DFT results

[r2SCAN+U] BaBi3Fe3TiO12 (R3): hull distance = 20 meV atom⁻¹, ρ = 7.64 g/cm3, formation energy per atom including spin-orbit coupling = -1.918 eV/atom